Simulation summary

[PET-OMat-S (machine-learned potential)] SnHg5S6 (P2/m) (remark: without LO-TO splitting): highest Γ-point phonon frequency = 264 cm-1
[DFT-HSE06] LaAg2GeSi (I4mm), -1.2% isotropic strain within the (001) plane (remark: without LO-TO splitting): highest Γ-point phonon frequency = 358 cm-1
[DFT-PBEsol] AuPbAs (P3m1) (remark: without LO-TO splitting): highest Γ-point phonon frequency = 175 cm-1
[DFT-PBEsol] BaCaZn2In2 (P-3m1) (remark: without LO-TO splitting): highest Γ-point phonon frequency = 195 cm-1
[DFT-r2SCAN] SrZnOTe (P6_3mc) (remark: without LO-TO splitting): highest Γ-point phonon frequency = 584 cm-1
[DFT-r2SCAN] SrMg2P2 (P-3m1), +1.6% uniaxial strain parallel to [0001] (remark: without LO-TO splitting): highest Γ-point phonon frequency = 314 cm-1
[DFT-r2SCAN] VRuCoSi3 (R3m), +1% isotropic strain within the (0001) plane (remark: without LO-TO splitting): highest Γ-point phonon frequency = 368 cm-1
[PET-OMat-S (machine-learned potential)] Hg2Cd2S3Se (P3m1) (remark: without LO-TO splitting): highest Γ-point phonon frequency = 269 cm-1
[DFT-r2SCAN] wolframite-type gallium tantalate (remark: without LO-TO splitting): highest Γ-point phonon frequency = 841 cm-1
[PET-OMAD-S (machine-learned potential)] Cd3Sn2Se4Te (R3m) (remark: without LO-TO splitting): highest Γ-point phonon frequency = 152 cm-1
[DFT-r2SCAN] SrMg3TiN4 (Cm) (remark: without LO-TO splitting): highest Γ-point phonon frequency = 771 cm-1
[DFT-r2SCAN] AgAlGeO4 (I-4) (remark: without LO-TO splitting): highest Γ-point phonon frequency = 884 cm-1
[CHGNet 0.3.0 (machine-learned potential)] CaMnSe2O8 (C2/m), in the unit cell of CaMnS2O8 (remark: without LO-TO splitting): highest Γ-point phonon frequency = 911 cm-1
[PET-OMAD-S (machine-learned potential)] Ba2RuH6 (Fm-3m) (remark: without LO-TO splitting): highest Γ-point phonon frequency = 1722 cm-1
[DFT-r2SCAN] La3PdGa5O14 (P321) (remark: has imaginary modes; without LO-TO splitting): highest Γ-point phonon frequency = 764 cm-1
[r2SCAN+D3(BJ)] GaCl2I (C2/m), pressurized to 4.5 GPa (remark: without LO-TO splitting): highest Γ-point phonon frequency = 430 cm-1
[DFT-PBEsol] In2AlP2As (P3m1), -4.5% isotropic strain within the (0001) plane (remark: without LO-TO splitting): highest Γ-point phonon frequency = 438 cm-1
[r2SCAN+U] vanadium sesquioxide (P-1) (remark: without LO-TO splitting): highest Γ-point phonon frequency = 658 cm-1
[r2SCAN+U] Fe2Pd(P2O7)2 (P2_1/c) (remark: without LO-TO splitting): highest Γ-point phonon frequency = 1304 cm-1
[DFT-PBEsol] beryllium oxide (Pm-3n), pressurized to 5 GPa (remark: without LO-TO splitting): highest Γ-point phonon frequency = 1055 cm-1; vs measured: BeO (bromellite, P63mc) at ambient pressure: highest zone-centre phonon = 1097 cm⁻¹ (Raman)
[DFT-PBEsol] RuGa2Al6 (P-62m) (remark: without LO-TO splitting): highest Γ-point phonon frequency = 329 cm-1
[rVV10] Hf2SnS2Se4 (P3m1), (0001) in-plane biaxial strain of +3%, no out-of-plane cell relaxation (remark: without LO-TO splitting): highest Γ-point phonon frequency = 287 cm-1
[DFT-HSE06] CaCdGe (P4/nmm) (remark: without LO-TO splitting): highest Γ-point phonon frequency = 186 cm-1
[DFT-PBEsol] KAuICl (R3m) (remark: without LO-TO splitting): highest Γ-point phonon frequency = 320 cm-1
[vdW-DF2] NbAu2Zn (Fm-3m) (remark: without LO-TO splitting): highest Γ-point phonon frequency = 108 cm-1
[DFT-PBEsol] CdZr3N (Pmmm) (remark: without LO-TO splitting): highest Γ-point phonon frequency = 583 cm-1
[PET-OMat-S (machine-learned potential)] Zn5S2SeTe2 (C2/m) (remark: without LO-TO splitting): highest Γ-point phonon frequency = 251 cm-1
[HSE06+D3(BJ)] germanium disulfide (P2_1/c) (remark: without LO-TO splitting): highest Γ-point phonon frequency = 450 cm-1
[Stillinger-Weber (force field)] Cd4ZnS4Te (Imm2) (remark: without LO-TO splitting): highest Γ-point phonon frequency = 428 cm-1
[DFT-r2SCAN] Ba2LaSbO6 (C2/m) (remark: without LO-TO splitting): highest Γ-point phonon frequency = 721 cm-1
[r2SCAN+U] Ba2NbWO6 (Fm-3m) (remark: without LO-TO splitting): highest Γ-point phonon frequency = 728 cm-1
[DFT-r2SCAN] RuAl2 (I4/mmm), ε = +2.25% along [001], all other strain components zero (remark: without LO-TO splitting): highest Γ-point phonon frequency = 438 cm-1